Simulation summary

[r2SCAN with HSE06 band edges] delafossite AgInO2 (R-3m), Ag on In's site: zero phonon line (electron capture at charge +1) = 1.13 eV, relaxation energy (electron capture at charge +1) = 0.33 eV, mean phonon energy (electron capture at charge +1) = 51 meV, lower bound on the Huang Rhys factor (electron capture at charge +1) = 6.4, classical barrier to nonradiative capture (electron capture at charge +1) = 0.49 eV, emission peak if radiative (electron capture at charge +1) = 0.80 eV
[r2SCAN+rVV10] C14H18O6 (P-1): calculated band gap = 3.34 eV
[r2SCAN+rVV10] a-Si0.78Al0.22O0.329N1.041 (remark: a learned potential made the glass): density = 2.99 g/cm³
[r2SCAN with HSE06's shift] a-Ge23Sb42Te35 (remark: a learned potential made the glass): refractive index at 1550 nm = 5.446